Computed values

| formula | symmetry | theory | result |
|---|---|---|---|
| orthorhombic N2 W1 Y1 | #62 | r2SCAN | total DOS at the Fermi energy calculated with SOC 0.05 per eV per atom; E_coh with spin-orbit coupling 6.56 eV atom⁻¹ |
| La6Ir2Se3S | C2/m | r²SCAN+rVV10 | total DOS at the Fermi energy calculated with SOC 0.51 per eV per atom |
| monoclinic La4 Sb1 Sn1 Te2 | #10 | r²SCAN+rVV10 | total DOS at the Fermi energy calculated with SOC 0.30 per eV per atom |
| monoclinic Ni1 Sb1 Te1 | #14 | r2SCAN | total DOS at the Fermi energy calculated with SOC 0.56 per eV per atom |
| tetragonal As1 Ba1 Pd2 Sn1 | #139 | r2SCAN | total DOS at the Fermi energy calculated with SOC 0.36 per eV per atom |
| trigonal Mn5 Te8 | #164 | r²SCAN+rVV10 | total DOS at the Fermi energy calculated with SOC 0.37 per eV per atom |
| triclinic Ag2 Au1 Cl6 Mn1 | #1 | r²SCAN+U+rVV10 | total DOS at the Fermi energy calculated with SOC 0.16 per eV per atom |
| tetragonal Al3 Au1 Ni4 | #123 | r2SCAN | total DOS at the Fermi energy calculated with SOC 0.55 per eV per atom |
| monoclinic In1 Mg1 Sn4 | #14 | r2SCAN | total DOS at the Fermi energy calculated with SOC 0.46 per eV per atom |
| ThNi2Zn | R-3m | r2SCAN | total DOS at the Fermi energy calculated with SOC 0.49 per eV per atom |
| cubic Ag1 Mg1 Pt1 Y1 | #216 | r2SCAN | total DOS at the Fermi energy calculated with SOC 0.55 per eV per atom |
| HfZrTa2Si2 | I4mm | r2SCAN | total DOS at the Fermi energy calculated with SOC 0.41 per eV per atom; E_coh with spin-orbit coupling 6.72 eV atom⁻¹ |
| orthorhombic Au2 In9 La3 | #71 | r2SCAN | total DOS at the Fermi energy calculated with SOC 0.34 per eV per atom |
| tetragonal Hf1 Sb1 Ta1 | #139 | r2SCAN | total DOS at the Fermi energy calculated with SOC 0.39 per eV per atom |
| orthorhombic Pt6 Y5 Zr1 | #71 | r2SCAN | total DOS at the Fermi energy calculated with SOC 0.64 per eV per atom; E_coh with spin-orbit coupling 5.94 eV atom⁻¹ |
| monoclinic Mg16 Pt1 Zn12 | #8 | r2SCAN | total DOS at the Fermi energy calculated with SOC 0.29 per eV per atom; E_coh with spin-orbit coupling 1.87 eV atom⁻¹ |
| tetragonal As1 Au1 Pd5 | #123 | r2SCAN | total DOS at the Fermi energy calculated with SOC 0.43 per eV per atom |
| Ag2TeSe4 | Pbam | r²SCAN+rVV10 | total DOS at the Fermi energy calculated with SOC 0.52 per eV per atom |
| UB12 | Fm-3m | r2SCAN | total DOS at the Fermi energy calculated with SOC 0.30 per eV per atom |
| tetragonal Ga1 Mo1 Ta1 | #107 | r2SCAN | total DOS at the Fermi energy calculated with SOC 0.30 per eV per atom |
| monoclinic Ni8 Pt2 Si1 | #12 | r2SCAN | total DOS at the Fermi energy calculated with SOC 0.96 per eV per atom; E_coh with spin-orbit coupling 4.86 eV atom⁻¹ |
| orthorhombic B4 U1 W1 | #65 | r2SCAN | total DOS at the Fermi energy calculated with SOC 0.40 per eV per atom |
| monoclinic Ba1 Ir2 P2 | #15 | r2SCAN | total DOS at the Fermi energy calculated with SOC 0.26 per eV per atom |
| monoclinic Cu1 Hf4 P2 Pd1 | #6 | r2SCAN | total DOS at the Fermi energy calculated with SOC 0.50 per eV per atom |
| Y3Au4Ge2Si2 | Immm | r2SCAN | total DOS at the Fermi energy calculated with SOC 0.17 per eV per atom |
| orthorhombic Au5 La6 Ru1 | #71 | r2SCAN | total DOS at the Fermi energy calculated with SOC 0.80 per eV per atom |
| cubic Hf1 Ir1 Ni1 Sn1 | #216 | r2SCAN | total DOS at the Fermi energy calculated with SOC 0.64 per eV per atom |
| monoclinic Ce1 S6 Yb3 | #11 | r²SCAN+rVV10 | total DOS at the Fermi energy calculated with SOC 1.36 per eV per atom |
| monoclinic Bi2 Pd4 Pt1 | #12 | r2SCAN | total DOS at the Fermi energy calculated with SOC 0.43 per eV per atom |
| Ca4PtAg3 | Pm | r2SCAN | total DOS at the Fermi energy calculated with SOC 0.45 per eV per atom |
| hexagonal Ir1 Tc1 | #187 | r2SCAN | total DOS at the Fermi energy calculated with SOC 0.71 per eV per atom |
| Hf2TiPd4Sb4 | Pm | r2SCAN | total DOS at the Fermi energy calculated with SOC 0.17 per eV per atom |